Simulation summary

ScTiFe₄ in #216
functional: DFT-r2SCAN
unit cell volume: 335.3 Å³
number of atoms in the cell: 24
volume per atom: 13.97 Å³

lanthanum titanium trioxide in #12
functional: DFT-PBEsol
unit cell volume: 295.4 Å³
number of atoms in the cell: 20

BaBe2As2 in I4/mmm
functional: DFT-PBEsol
unit cell volume: 192.1 Å³
number of atoms in the cell: 10
volume per atom: 19.21 Å³

Mn3VO6 in C2
functional: r²SCAN+U
unit cell volume (40 atoms): 451.2 Å³
volume per atom: 11.28 Å³

BiAl3O6 in P-3
functional: r²SCAN+rVV10
unit cell volume (Z = 2): 226.6 Å³

orthorhombic Ag2SO4 in Fddd
functional: PET-OMat (a learned potential that was trained on PBE), at its own relaxed structure and not DFT's
unit cell volume: 817.6 Å³
number of formula units Z: 8
volume per atom: 14.60 Å³

Co2CuS4 in Fd-3m
functional: SevenNet-0 (machine-learned potential)
unit cell volume (56 atoms): 852.2 Å³

IrNi₂RuCu₂ in #12
functional: MACE-MPA-0 (machine-learned potential)
unit cell volume: 300.3 Å³
number of atoms in the cell: 24
volume per atom: 12.51 Å³

CrP₂O₆ in #12
functional: r²SCAN+U
unit cell volume (36 atoms): 482.4 Å³
volume per atom: 13.40 Å³

TiIr in P4/mmm
functional: MACE-MPA-0 (machine-learned potential)
unit cell volume (Z = 1): 29.82 Å³
volume per atom: 14.91 Å³

CdGa2SnAs4 in I-42m
functional: r²SCAN+rVV10
unit cell volume (Z = 2): 401.8 Å³

CaNi2Rh3 in P6/mmm
functional: DFT-r2SCAN
unit cell volume: 92.76 Å³
number of atoms in the cell: 6

AcFeIrO₆ in #149
functional: r²SCAN+U
unit cell volume (Z = 1): 125.8 Å³

Cs2ScTa2O8 in P4/mmm
functional: DFT-PBE
unit cell volume: 227.8 Å³
number of formula units Z: 1

NiFeO(AsO4) in P4122
functional: r²SCAN+U
unit cell volume: 378.6 Å³
number of formula units Z: 4

SrZnAsH in #156
functional: revTPSS
unit cell volume (4 atoms): 72.38 Å³
volume per atom: 18.09 Å³

tetragonal zirconia
functional: DFT-PBE
unit cell volume: 69.27 Å³
number of formula units Z: 2

Y₂O₂BrI in #99
functional: rVV10
unit cell volume (6 atoms): 134.3 Å³

In4GaAs2Sb3 in Cm
functional: DFT-PBEsol
unit cell volume: 617.5 Å³
number of atoms in the cell: 20

Bi₃InSe₃Te₃ in #160
functional: PET-MAD-S 1.6+D3(BJ) (machine-learned potential)
unit cell volume (hexagonal axes): 919.8 Å³
number of atoms in the cell: 30

Ca2SO in P4/mmm
functional: revPBE+D3(BJ)
unit cell volume: 73.59 Å³
number of atoms in the cell: 4

LiTl₃F₄ in #35
functional: r²SCAN+rVV10
unit cell volume (Z = 2): 315.5 Å³

SrAl₂ZrO₆ in #121
functional: MACE-MPA-0+D3(BJ) (machine-learned potential)
unit cell volume (20 atoms): 204.7 Å³
volume per atom: 10.24 Å³

Ag₃BS₃ in #161
functional: DFT-r2SCAN
unit cell volume (hexagonal axes): 831.6 Å³
number of atoms in the cell: 42

BaAgBi in #194
functional: optB88-vdW
unit cell volume (Z = 2): 206.1 Å³
volume per atom: 34.35 Å³

V6Mn5Fe in Immm
functional: DFT-r2SCAN
unit cell volume: 318.7 Å³
number of formula units Z: 2

C₁₈H₄I₄N₄S₄ in #2
functional: rVV10
unit cell volume (34 atoms): 534.9 Å³
volume per atom: 15.73 Å³

ferric arsenate in #109
functional: DFT-r2SCAN
remark: doubtful: the cell isn't fully relaxed
unit cell volume: 231.1 Å³
number of atoms in the cell: 24

CaY₂Te₄ in #10
functional: DFT-HSE06
unit cell volume: 243.3 Å³
number of atoms in the cell: 7
volume per atom: 34.76 Å³

Rb5Li6B11O22 in C2
functional: r²SCANh
unit cell volume (Z = 2): 1082 Å³

In₂Al₂As₃N in #156
functional: DFT-PBEsol
unit cell volume: 351.9 Å³
number of atoms in the cell: 16
volume per atom: 21.99 Å³

SrHf4S8 in R-3m
functional: DFT-r2SCAN
unit cell volume (hexagonal axes, Z = 3): 968.4 Å³